According to MACE-MPA-0 (machine-learned potential), TaRhCo4 (space group F-43m) has a bulk modulus of 240 GPa.
According to r2SCAN+U, MgCoTeO6 (space group P-31c) (T/K = 300) has a frequency below which phonons contribute 50% of κ_L in 100 nm grains of 105 cm⁻¹ and a frequency below which phonons contribute 90% of κ_L in 100 nm grains of 258 cm⁻¹.
According to r2SCAN+rVV10, BiSiTe3 (space group P-31m) has a bismuth electric field gradient (V_zz) of 7.64 ×10²¹ V/m², an EFG asymmetry (Bi) of 0.00, a magnitude of e²qQ/h at the Bi site of 78.0 MHz, a max. NQR freq. (Bi) of 13.0 MHz, a silicon electric field gradient (V_zz) of -2.66 ×10²¹ V/m² and an EFG asymmetry (Si) of 0.00.
At the r2SCAN with HSE06's shift level, amorphous Ge46Si17Se37 (remark: a learned potential made the glass) shows a n at 1550 nm of 3.770.
According to r2SCAN, WPd2Pt3 (space group Cmmm) has a 5d orbital population per W atom (occupied states) of 4.7, an occupied W 5d band centre relative to E_F of -3.82 eV, a 4d orbital population per Pd atom (occupied states) of 9.2, an occupied Pd 4d band centre relative to E_F of -3.29 eV, a 5d orbital population per Pt atom (occupied states) of 8.9 and an occupied Pt 5d band centre relative to E_F of -3.81 eV.
At the HSE06 level, BaCd(SeO3)2 (space group Pnma) shows a computed electronic band gap of 4.64 eV.
According to r2SCAN, TiCoPt (space group Cmcm) has a computed electronic band gap of 0.00 eV.
According to r2SCAN, the Ge/Si0.25Ge0.75(001) heterojunction with an interfacial Ge or Si atom replaced by C (areal density 1.59 × 10¹⁴ cm⁻²) (remark: the alloy is an ordered stand-in) has an energy on the Ge site in the first atomic layer of Si0.25Ge0.75 relative to the main interface site of 0.00 eV and a substitutional impurity energy in the bulk of the germanium, referenced to the principal interfacial site of 0.13 eV.
At the TM level, a neutral C vacancy (next to 3 Ti and 3 V) in WTi2VC4 (space group R-3m) (32-site supercell, all Δμ = 0 relative to the elemental phases) (remark: doubtful: it includes the strain energy of another functional's geometry) shows an E_f of 0.61 eV.
At the LDA level, Ba4O3 (space group P-43m) (remark: doubtful: the gap is so narrow that the bands may be crossed or inverted) shows a computed electronic band gap of 0.07 eV.
At the r2SCAN+DMFT at 600 K with U = 6 eV, paramagnetic level, NiSiBO4 (space group I-4) (u: 6.0, double counting: following, bands: r2scan, kelvin: 600) shows a computed paramagnetic-phase band gap from dynamical mean-field theory of 3.4 eV, a max. long-lived local moment m_z (DMFT, PM phase) of 0.97 μB and a largest DMFT instantaneous on-site magnetic moment (z component) of 1.03 μB.
At the DD-RSH-CAM level, a Se vacancy in La3ZnGaSe7 (space group P63) (direct coordinates 0.09 0.57 0.73, Wyckoff symbol 6c) (remark: further charges may be stable) shows a (0/2+) thermodynamic transition level above the valence band edge of 1.25 eV and a (0/2+) thermodynamic transition level below the conduction band edge of 1.44 eV.